First-principles data

r²SCAN predicts that Pd2PtAs [Cmcm] has a formation enthalpy of -0.3 eV/atom.

r2SCAN+rVV10 gives Fm-3m MgS(100) deposited on P6_3/mmc Li3P(0001) a work of separation per unit area of 0.616 J/m2, a smallest cross-interface atomic separation of 2.33 Å and an interface dipole of 1.07 eV.